Simulation summary

## WO₃ (space group P-42₁m), Sb incorporated on the W sublattice
r2SCAN with HSE06 band edges results
remark: The perfect crystal gains by a distortion that a defect or a carrier set off in another calculation, so it is probably unstable at 0 K, and these numbers are for the undistorted form
ZPL of the conduction-band-to-defect transition (initial charge state 0): 1.78 eV
relaxation energy for electron capture in charge state 0: 1.08 eV
average phonon energy for electron capture in charge state 0: 56 meV
Huang–Rhys factor (lower bound) for electron capture in the 0 charge state: 19.5
classical energy barrier to non-radiative electron capture by the defect in charge state 0: 0.11 eV
PL peak position for radiative electron capture by the 0 charge state: 0.70 eV

## HfSiO₄ (space group I4₁/amd), Zn interstitial defect
r2SCAN with HSE06 band edges results
remark: further charges may be stable
ZPL energy for hole capture by the 0 charge state: 5.13 eV

## SiSe₂ (space group I-42d), native Se interstitial
r2SCAN+rVV10 with HSE06 band edges results
remark: further charges may be stable
ZPL of the conduction-band-to-defect transition (initial charge state +1): 2.88 eV
relaxation energy for electron capture in charge state +1: 0.29 eV
average phonon energy for electron capture in charge state +1: 29 meV
Huang–Rhys factor (lower bound) for electron capture in the +1 charge state: 10.1
classical energy barrier to non-radiative electron capture by the defect in charge state +1: 5.74 eV
PL peak position for radiative electron capture by the +1 charge state: 2.59 eV

## ZnSnF₆ (space group R-3), native Zn interstitial
r2SCAN with HSE06 band edges results
remark: further charges may be stable
ZPL energy for hole capture by the 0 charge state: 4.68 eV
structural relaxation energy after a defect of charge 0 captures a hole: 1.47 eV
average phonon energy for hole capture in charge state 0: 45 meV
lower bound on the electron–phonon coupling strength (Huang–Rhys S) for hole capture at defect charge 0: 32.8
classical activation energy for non-radiative capture of a hole by the defect with charge 0: 1.74 eV
Eem (radiative h⁺ capture, initial charge 0): 3.21 eV

## NaRhZrO₄ (space group Imma), Na antisite on the Rh site
r2SCAN with HSE06 band edges results
remark: further charges may be stable
ZPL of the conduction-band-to-defect transition (initial charge state -1): 2.20 eV
relaxation energy for electron capture in charge state -1: 0.83 eV
average phonon energy for electron capture in charge state -1: 64 meV
Huang–Rhys factor (lower bound) for electron capture in the -1 charge state: 13.0
classical energy barrier to non-radiative electron capture by the defect in charge state -1: 0.57 eV
PL peak position for radiative electron capture by the -1 charge state: 1.37 eV

## In₂(CN₂)₃ (space group R-3c), native N interstitial
r2SCAN with HSE06 band edges results
remark: further charges may be stable
ZPL energy for hole capture by the -1 charge state: 2.11 eV
structural relaxation energy after a defect of charge -1 captures a hole: 0.94 eV
average phonon energy for hole capture in charge state -1: 95 meV
lower bound on the electron–phonon coupling strength (Huang–Rhys S) for hole capture at defect charge -1: 9.9
classical activation energy for non-radiative capture of a hole by the defect with charge -1: 0.36 eV
Eem (radiative h⁺ capture, initial charge -1): 1.17 eV

## Zn2SiO4-III (space group Pnma), interstitial O
r2SCAN with HSE06 band edges results
ZPL energy for hole capture by the -1 charge state: 2.67 eV

## CdZnS₂ (space group Pna2₁), vacancy on the Cd sublattice
r2SCAN with HSE06 band edges results
remark: further charges may be stable
ZPL of the conduction-band-to-defect transition (initial charge state -1): 1.49 eV
relaxation energy for electron capture in charge state -1: 0.33 eV
average phonon energy for electron capture in charge state -1: 24 meV
Huang–Rhys factor (lower bound) for electron capture in the -1 charge state: 14.0
classical energy barrier to non-radiative electron capture by the defect in charge state -1: 0.99 eV
PL peak position for radiative electron capture by the -1 charge state: 1.15 eV

## zinc-blende GeSi, K incorporated on the Ge sublattice
r2SCAN with HSE06 band edges results
ZPL energy for hole capture by the -1 charge state: 0.63 eV
luminescence band width at 300 K for capture of a hole by the defect with charge -1: 0.05 eV

## BaGe₂As₂ (space group P4₂mc), Sn incorporated on the As sublattice
r2SCAN+rVV10 with HSE06 band edges results
ZPL of the conduction-band-to-defect transition (initial charge state 0): 0.41 eV
relaxation energy for electron capture in charge state 0: 0.12 eV
average phonon energy for electron capture in charge state 0: 17 meV
Huang–Rhys factor (lower bound) for electron capture in the 0 charge state: 7.5
classical energy barrier to non-radiative electron capture by the defect in charge state 0: 0.17 eV
PL peak position for radiative electron capture by the 0 charge state: 0.29 eV

## Rb₂SrThS₄ (space group P2/m), vacancy on the Sr sublattice
r2SCAN+rVV10 with HSE06 band edges results
remark: further charges may be stable
ZPL of the conduction-band-to-defect transition (initial charge state -1): 1.79 eV
relaxation energy for electron capture in charge state -1: 0.69 eV
average phonon energy for electron capture in charge state -1: 22 meV
Huang–Rhys factor (lower bound) for electron capture in the -1 charge state: 31.6
classical energy barrier to non-radiative electron capture by the defect in charge state -1: 0.44 eV
PL peak position for radiative electron capture by the -1 charge state: 1.10 eV

## Y3ScO6 (space group R-3), Mg on Sc's site, site 3a at 0 0 0
r2SCAN with HSE06 band edges results
ZPL of the conduction-band-to-defect transition (initial charge state 0): 5.16 eV
relaxation energy for electron capture in charge state 0: 1.13 eV
average phonon energy for electron capture in charge state 0: 56 meV
Huang–Rhys factor (lower bound) for electron capture in the 0 charge state: 20.4
classical energy barrier to non-radiative electron capture by the defect in charge state 0: 3.58 eV
PL peak position for radiative electron capture by the 0 charge state: 4.03 eV

## wurtzite CdTe (space group P6₃mc), Cd antisite on the Te site
r2SCAN+rVV10 with HSE06 band edges results
ZPL energy for hole capture by the +1 charge state: 0.85 eV
structural relaxation energy after a defect of charge +1 captures a hole: 0.41 eV
average phonon energy for hole capture in charge state +1: 11 meV
lower bound on the electron–phonon coupling strength (Huang–Rhys S) for hole capture at defect charge +1: 35.7
classical activation energy for non-radiative capture of a hole by the defect with charge +1: 0.12 eV
Eem (radiative h⁺ capture, initial charge +1): 0.44 eV

## Zn₄B₆O₁₃ (space group I-43m), Li incorporated on the Zn sublattice
r2SCAN with HSE06 band edges results
remark: further charges may be stable
ZPL of the conduction-band-to-defect transition (initial charge state 0): 3.87 eV
relaxation energy for electron capture in charge state 0: 1.30 eV
average phonon energy for electron capture in charge state 0: 110 meV
Huang–Rhys factor (lower bound) for electron capture in the 0 charge state: 11.8
classical energy barrier to non-radiative electron capture by the defect in charge state 0: 1.27 eV
PL peak position for radiative electron capture by the 0 charge state: 2.57 eV

## MgSO4 (space group Pnma), interstitial Mg
r2SCAN with HSE06 band edges results
remark: further charges may be stable
ZPL energy for hole capture by the 0 charge state: 4.06 eV
structural relaxation energy after a defect of charge 0 captures a hole: 1.81 eV
average phonon energy for hole capture in charge state 0: 68 meV
lower bound on the electron–phonon coupling strength (Huang–Rhys S) for hole capture at defect charge 0: 26.7
classical activation energy for non-radiative capture of a hole by the defect with charge 0: 0.70 eV
Eem (radiative h⁺ capture, initial charge 0): 2.25 eV

## Sr₃InRhO₆ (space group R-3c), Mg incorporated on the In sublattice
r2SCAN with HSE06 band edges results
remark: further charges may be stable
ZPL of the conduction-band-to-defect transition (initial charge state 0): 2.36 eV
relaxation energy for electron capture in charge state 0: 0.69 eV
average phonon energy for electron capture in charge state 0: 62 meV
Huang–Rhys factor (lower bound) for electron capture in the 0 charge state: 11.1
classical energy barrier to non-radiative electron capture by the defect in charge state 0: 1.01 eV
PL peak position for radiative electron capture by the 0 charge state: 1.67 eV